Calculated properties

formula; symmetry; method; result
NiZrGe; Pnma; r²SCAN; "rms displacement at 298 K (Zr, a) 0.061 Å; rms displacement at 298 K (Zr, b) 0.066 Å; rms displacement at 298 K (Zr, c) 0.064 Å; rms displacement at 298 K (Ni, a) 0.080 Å; rms displacement at 298 K (Ni, b) 0.075 Å; rms displacement at 298 K (Ni, c) 0.072 Å"
SrLa3V4O16; P-4m2; r²SCAN; "rms displacement at 298 K (Sr, c) 0.077 Å; rms displacement at 298 K (Sr, perpendicular to c) 0.095 Å; rms displacement at 298 K (La, c) 0.070 Å; rms displacement at 298 K (La, perpendicular to c) 0.090 Å; rms displacement at 298 K (V, c) 0.066 Å; rms displacement at 298 K (V, perpendicular to c) 0.089 Å"